1. β-gallium(III) oxide (C2/m, monoclinic): WC unit cell volume (Z = 4) 214.0 Å³
2. B3P2As (P3m1, trigonal): PBEsol unit cell volume 73.38 Å³, number of formula units Z 1
3. Ca3AlAs3 (Pnma, orthorhombic): r²SCAN unit cell volume 687.1 Å³, number of atoms in the cell 28
4. tellurium (Pm-3m, cubic): AM05 unit cell volume 31.44 Å³, number of atoms in the cell 1
5. MgScAlO4 (P2/m, monoclinic): r²SCAN unit cell volume (14 atoms) 149.8 Å³, volume per atom 10.70 Å³
6. SrCaHg2Sn2 (P3m1, trigonal): r²SCAN unit cell volume 166.6 Å³, number of formula units Z 1, volume per atom 27.76 Å³
7. MoWSb2 (P-3m1): PBE unit cell volume (4 atoms) 86.96 Å³, volume per atom 21.74 Å³
8. Mn6ZnGeN2 (P4/mmm): r²SCAN unit cell volume (10 atoms) 126.3 Å³
9. rock-salt barium sulfide (Fm-3m, cubic): LDA unit cell volume (8 atoms) 248.2 Å³
10. InSBr (P21/c): r²SCAN unit cell volume 339.7 Å³, number of atoms in the cell 12, volume per atom 28.31 Å³
11. 1T-titanium ditelluride: r²SCAN+D3(BJ) unit cell volume (Z = 1) 81.01 Å³, volume per atom 27.00 Å³
12. K2HfO3 (Pnma, orthorhombic): HSE06 unit cell volume (Z = 4) 429.1 Å³